Cu3SbSe4 [I-42m] / PBEsol / volume of the conventional unit cell (16 atoms) 355.2 Å³ / volume per atom 22.20 Å³